Simulation summary

Y2FeNi3Ge4 (P-4m2) by r²SCAN -> magnetic moment per formula unit 0.00 μB
La3TeI7 (P3m1) by optB86b-vdW -> total magnetic moment 0.00 μB per formula unit
AgNi2VSe4 (P-42m) by r²SCAN -> magnetic moment 0.00 μB/formula unit
Li2Ga (Cmcm) by r2SCAN+rVV10 -> net moment per formula unit 0.00 μB
NaCoTaO4 (P4322) by r²SCAN -> magnetic moment 0.00 μB/formula unit
MnFeNi6 (Cmmm) by r2SCAN+rVV10 (remark: another spin order may be lower) -> magnetic moment 10.78 μB per formula unit
NbBr4F (I-4) by vdW-DF-cx -> net moment per formula unit 0.00 μB
TiTa5C2N (Cm) by r²SCAN -> net magnetic moment 0.00 μB per formula unit
Hf6Ni16Sn6Ge (Fm-3m) by PBE -> total magnetic moment 0.00 μB/formula unit
PtGe (P63/mmc) by r²SCAN -> total spin moment per formula unit 0.00 μB
CuCrZr2Se4 (P-3m1) by r2SCAN+rVV10 -> magnetic moment per formula unit 0.00 μB
CuInAlTe4 (P-1) by r2SCAN+rVV10 -> total magnetic moment 0.00 μB per formula unit
Mn3PbN (Pm-3m) by r²SCAN -> total magnetic moment 3.78 μB/formula unit
LiHf4N5 (I4/m) by r2SCAN+rVV10 -> total magnetic moment 0.00 μB/formula unit
CoNi5 (P-62m) by r²SCAN -> net magnetic moment 5.35 μB per formula unit
Mn2Pt6Zn (P42/mnm) by r²SCAN -> magnetic moment 0.00 μB/formula unit
FeSe (P63/mmc) by PBEsol (remark: not the ground state) -> net magnetic moment 2.33 μB/formula unit
Ag3O (R-3) by r²SCAN -> magnetic moment per formula unit 0.00 μB
Al2Sn2O7 (C2/c) by HSE06 -> net moment 0.00 μB/formula unit
platinum silicide (P63/mmc) by r²SCAN -> total magnetic moment per formula unit 0.00 μB
Bi2SeS2 (R-3m) by r2SCAN+D4 -> total spin moment 0.00 μB/formula unit
K2Mo3As3 (P-6m2) by PBE -> total spin moment 0.00 μB per formula unit
LuCoC2 (Amm2) by LDA -> magnetic moment 0.00 μB per formula unit
Ba4AgMo5O20 (P-1) by r2SCANh (remark: the magnetic order is undecided) -> net moment 0.00 μB/formula unit